DFT (LDA) run on 2H-Ag finished: cell volume V = 32.11 Å³, number of atoms in the cell = 2
DFT (r2SCAN) run on Rh3InPbSe2 in R-3m finished: cell volume V (hexagonal axes, Z = 3) = 406.8 Å³, volume per atom = 19.37 Å³
DFT (r2SCAN) run on CuNiAl4Ru4 in P4/m finished: cell volume V = 128.9 Å³, number of atoms in the cell = 10
PBE+U run on La2NiO4 in Fmmm (remark: doubtful: the cell isn't fully relaxed) finished: cell volume V (Z = 4) = 407.9 Å³
DFT-PBEsol run on BaRhIn2 in Cmcm finished: cell volume V = 402.1 Å³, number of formula units Z = 4
EAM (force field) run on Fe2Co3Pt3 in Fmmm finished: cell volume V = 395.3 Å³, number of formula units Z = 4
DFT-PBEsol run on cubic BaTiO3 finished: cell volume V (5 atoms) = 63.19 Å³
DFT (r2SCAN) run on Mn2PdRhTe2 in P-4m2 finished: cell volume V = 120.6 Å³, number of atoms in the cell = 6
MACE-MPA-0 (machine-learned potential) run on Ta2Ti2CN3 in P3m1 finished: cell volume V = 84.59 Å³, number of atoms in the cell = 8, volume per atom = 10.57 Å³
DFT (r2SCAN) run on MgGa8Al2 in P-1 finished: cell volume V = 193.1 Å³, number of formula units Z = 1, volume per atom = 17.55 Å³
SG4 run on MgCd3S2Se2 in R3m finished: cell volume V (hexagonal axes) = 621.5 Å³, number of formula units Z = 3
GFN1-xTB (tight binding) run on Ga5P2As2Sb in I-4m2 finished: cell volume V = 485.3 Å³, number of atoms in the cell = 20
DFT-PBEsol run on Sc4As3S in Cmmm finished: cell volume V (16 atoms) = 306.2 Å³
DFT-PBEsol run on TaNi7 in P-6m2 finished: cell volume V = 89.22 Å³, number of formula units Z = 1
DFT (LDA) run on Ti2Ag5 in I4/mmm finished: cell volume V = 224.4 Å³, number of atoms in the cell = 14
hybrid DFT (HSE06) run on Ta3Co3Rh2 in Amm2 finished: cell volume V (Z = 2) = 220.4 Å³, volume per atom = 13.78 Å³